Computed values

formula & symmetry & case & theory & lowest ω$_{opt}$(Γ) (< 0 if imaginary) [cm^-1] \\
\hline
lead diselenide & Pa$\bar{3}$ & (111) in-plane biaxial strain of +2.4% & r2SCAN & 10.76 \\
Ti$_{3}$Ag & Pm$\bar{3}$n & (001) in-plane biaxial strain of -2% & PBEsol & 121.8 \\
ordered Cs$_{0.5}$Rb$_{0.5}$HgBi & P4mm & - & LDA & 33.40 \\
Ga4BSb5 & I-4m2 & - & PET-OMat-S+D3(BJ) (machine-learned potential) & 41.19 \\